First-principles data

| Crystal | Space group | Functional | Result |
|---|---|---|---|
| TaPtAl$_2$ | I4/mmm | DFT-PBE | cell volume (Z = 2) 127.5 Å³ |
| Ca$_4$BiSb$_3$O$_{14}$ | C2/m | hybrid DFT (HSE06) | cell volume (44 atoms) 576.0 Å³; volume per atom 13.09 Å³ |
| TiZn2Ge | C2/m | DFT-PBEsol | cell volume (Z = 2) 115.4 Å³; volume per atom 14.43 Å³ |
| La$_6$In$_2$N | Fm-3m | DFT (r2SCAN) | cell volume 1094 Å³; number of formula units Z 4 |
| Cd$_3$ZnSTe$_3$ | P3m1 | Stillinger-Weber (force field) | cell volume 240.8 Å³; number of formula units Z 1 |
| Zr$_{15}$TaO$_{32}$ | I222 | DFT (r2SCAN) | cell volume (96 atoms) 1082 Å³; volume per atom 11.27 Å³ |
| Ti$_2$CrIr$_3$Ga$_3$ | P6$_3$/mcm | DFT-PBE | cell volume 265.7 Å³; number of formula units Z 2; volume per atom 14.76 Å³ |
| PaIr2B2C | I4/mmm | DFT (r2SCAN) | cell volume 150.0 Å³; number of atoms in the cell 12 |